{"compound": "TiVN2", "space_group": "P4/mmm", "method": "r2SCAN", "crystal elongation from the Wulff construction": 1, "flatness of the equilibrium crystal shape": 1.03, "fraction of the Wulff shape covered by the predominant {hkl} family [%]": 66, "Wulff-averaged surface energy [J/m2]": 1.51, "formation energy at a particle size of 5 nm [eV atom⁻¹]": -1.494, "particle sphericity from the Wulff construction": 0.81}
{"compound": "Be1 Cu4 Hf1", "space_group": "R3m", "method": "r2SCAN", "Hf-site Vzz [×10²¹ V/m²]": -4.20, "EFG asymmetry (Hf)": 0.00, "abs(CQ) for Hf [MHz]": 343, "position of the highest-frequency peak in the hafnium NQR spectrum [MHz]": 73.4, "Be-site Vzz [×10²¹ V/m²]": -0.23, "EFG asymmetry (Be)": 0.00}
{"compound": "Mn2Nb3VO12", "space_group": "Pc", "method": "r²SCAN+U", "3d-projected electron count per Mn site in the occupied bands": 5.1, "occupied Mn 3d band centre relative to the VBM [eV]": -2.36, "4d-projected electron count per Nb site in the occupied bands": 2.5, "occupied Nb 4d band centre relative to the VBM [eV]": -4.84, "3d-projected electron count per V site in the occupied bands": 2.8, "occupied V 3d band centre relative to the VBM [eV]": -4.53}
{"compound": "NaMn5S8", "space_group": "P1", "method": "r2SCAN", "average volume per atom [A^3/atom]": 19.3}